Computed values

| Crystal | Space group | Functional | Remark | Energy of mixing from VRh2Sn and NbRh2Sn in the I4/mmm structure [meV/atom] |
|---|---|---|---|---|
| NbVRh<sub>4</sub>Sn<sub>2</sub> | Cmmm, #65 | AM05 | not the ground state; doubtful: it includes the strain energy of another functional's geometry | 5.799 |